PET-MAD-S 1.6 (machine-learned potential) run on cubic K3Bi in Fm-3m finished: cell volume = 631.9 Å³, number of formula units Z = 4
MACE-MPA-0 (machine-learned potential) run on Ni3Sb in Pmmn, No. 59 finished: cell volume = 102.9 Å³, number of atoms in the cell = 8
PET-OMAD-S (machine-learned potential) run on ZnSnAs2 in Fdd2 finished: unit cell volume (32 atoms) = 802.0 Å³
r2SCAN meta-GGA run on Li3Al2 in R-3m, No. 166 finished: unit-cell volume (hexagonal axes) = 242.7 Å³, number of atoms in the cell = 15, volume per atom = 16.18 Å³
DFT (PBEsol) run on B2 YRh finished: unit-cell volume (2 atoms) = 38.81 Å³
HSE06 hybrid DFT run on ordered In0.25Ga0.5Al0.25As in Amm2, No. 38 finished: volume of the conventional unit cell (16 atoms) = 386.6 Å³, volume per atom = 24.16 Å³
MACE-MPA-0 (machine-learned potential) run on Ni4Zn in I4/m, No. 87 finished: unit cell volume = 113.5 Å³, number of formula units Z = 2, volume per atom = 11.35 Å³
r2SCAN meta-GGA run on NiPdCu in I4mm, No. 107 finished: cell volume = 74.64 Å³, number of formula units Z = 2